Calculated properties

formula & space group & case & functional & result \\
\hline
CsPb2ScO6 & C2/m & - & r2SCAN+rVV10 & total magnetic moment per atom 0.0 Bohr magnetons per atom \\
PbTiO3 & P4mm & +2% biaxial strain in the (001) plane & PBEsol & strain along the (001) plane normal -3.999 % \\
CsFeCrTe2 & I-4m2 & - & r2SCAN+rVV10 & formation energy from the elements -0.5 eV atom⁻¹ \\
TaAs & I41md & - & r2SCAN+rVV10 & formation energy from the elements -0.7 eV atom⁻¹ \\
Pa2UAl & P42/mmc & - & r2SCAN & total magnetic moment per atom 0.0 Bohr magnetons per atom \\
GaAlB3N5 & R3m & O_N defect (site 3 of 5), with 5% oxygen & PBEsol & unit-cell parameter a 2.792 Å; c-axis lattice parameter 35.06 Å; mean dopant-site bond length (CN = 4) 1.909 Å; relative change in volume per atom 0.828 % \\
ZB indium monophosphide & - & uniaxial strain ε = -1% along [111] & Vashishta (force field) & lowest Γ-point phonon frequency excluding acoustic modes (imaginary reported as negative) 322.9 cm^-1 \\
Mg2ZnN2 & P-3m1 & - & r2SCANh & volume 11 Å³ per atom \\
Ca2Au3Sb & Pmm2 & - & r2SCAN & total magnetic moment per atom 0.0 Bohr magnetons per atom \\
Rb3Ni6S8 & Amm2 & - & r2SCAN+rVV10 & formation energy from the elements -0.8 eV atom⁻¹ \\
Hf3Ti & Pm-3m & - & LAK & volume 22 Å³ per atom \\
Na3CaW4O7N5 & P1 & - & r2SCAN & volume 12 Å³ per atom \\